First-principles data

At the r2SCAN meta-GGA level, B4Bi2CaO10 [P-1] shows a minimum B–O interatomic distance of 1.33 angstrom, a minimum Bi–O interatomic distance of 2.10 angstrom and a minimum Ca–O interatomic distance of 2.37 angstrom.
According to r2SCAN meta-GGA, As2CaHfO8 [C2/m] has a minimum As–O interatomic distance of 1.64 angstrom, a minimum Hf–O interatomic distance of 2.03 angstrom and a minimum Ca–O interatomic distance of 2.32 angstrom.
According to r2SCAN meta-GGA, AgAuLa [Pmma] has a nearest-neighbour spacing d(Ag–Ag) of 2.71 angstrom, a minimum Ag–Au interatomic distance of 2.76 angstrom and a minimum La–Au interatomic distance of 3.24 angstrom.
According to r2SCAN meta-GGA, SbTi6V [Amm2] has a minimum Ti–V interatomic distance of 2.73 angstrom, a nearest-neighbour spacing d(Ti–Ti) of 2.79 angstrom and a minimum Ti–Sb interatomic distance of 2.84 angstrom.
According to r2SCAN+rVV10, U2H2IBr3 [P3m1] has a minimum U–H interatomic distance of 2.32 angstrom, a minimum U–Br interatomic distance of 3.02 angstrom and a minimum H–I interatomic distance of 3.18 angstrom.
At the r2SCAN meta-GGA level, alpha-strontium metasilicate [C2/c] shows a minimum Si–O interatomic distance of 1.59 angstrom and a minimum Sr–O interatomic distance of 2.45 angstrom.
At the r2SCAN meta-GGA level, CuO8S2Sn [P-1] shows a minimum S–O interatomic distance of 1.47 angstrom, a minimum Cu–O interatomic distance of 1.97 angstrom and a minimum Sn–O interatomic distance of 2.71 angstrom.
According to r2SCAN+U+rVV10, AuBr6K2Mn [I4/m] has a minimum Au–Br interatomic distance of 2.58 angstrom, a minimum Mn–Br interatomic distance of 2.58 angstrom and a minimum K–Br interatomic distance of 3.43 angstrom.
According to r2SCAN meta-GGA, Ac2CeN4Pa [P2/m] has a minimum Pa–N interatomic distance of 2.33 angstrom, a minimum Ce–N interatomic distance of 2.52 angstrom and a minimum Ac–N interatomic distance of 2.74 angstrom.
According to r2SCAN meta-GGA, KNa2CuH4 [I-4] has a minimum Cu–H interatomic distance of 1.65 angstrom, a minimum Na–H interatomic distance of 2.20 angstrom and a minimum K–H interatomic distance of 2.57 angstrom.
According to r2SCAN+rVV10, As3Ba7 [P63mc] has a minimum Ba–As interatomic distance of 3.29 angstrom.
According to r2SCAN meta-GGA, AsCd2FO4 [C2/c] has a minimum As–O interatomic distance of 1.69 angstrom, a minimum Cd–O interatomic distance of 2.21 angstrom and a minimum Cd–F interatomic distance of 2.27 angstrom.